formula; space group; theory; result
Bh CoPt; P-6m2, hexagonal; MACE-MPA-0 (machine-learned potential); unit-cell volume (2 atoms) 27.42 Å³
MoN2V; P-3m1, trigonal; MACE-MPA-0 (machine-learned potential); unit cell volume (Z = 1) 38.10 Å³
andradite garnet Ca3Fe2O12Si3; -; PBE; "conventional cell volume 1811 Å³; number of atoms in the cell 160"
HfO5W; Pm, monoclinic; RPBE; unit cell volume (7 atoms) 99.75 Å³
HfPtTe4; P2/m, monoclinic; r2SCAN+D3(BJ); "conventional cell volume 173.3 Å³; number of atoms in the cell 6"
OSeTh; P4/nmm, tetragonal; B3LYP; "conventional cell volume 118.8 Å³; number of atoms in the cell 6; volume per atom 19.80 Å³"
AlFe4Mo4Si3; Pm, monoclinic; r2SCAN; "cell volume (12 atoms) 159.5 Å³; volume per atom 13.29 Å³"
rhombohedral AgO3Ta; R3c, rhombohedral; PBEsol; "cell volume V (hexagonal axes) 358.8 Å³; number of atoms in the cell 30; volume per atom 11.96 Å³"
B2MgO4; I-4, tetragonal; r2SCAN; volume of the unit cell (Z = 2) 116.1 Å³
GeSe2; P-3m1, trigonal; r2SCAN; cell volume V (3 atoms) 72.67 Å³
Hf2Ag; I4/mmm; r2SCAN+SOC; "conventional cell volume 122.4 Å³; number of formula units Z 2"
Co5NiO12; C2/m, monoclinic; r2SCAN+U+rVV10; conventional cell volume (36 atoms) 353.9 Å³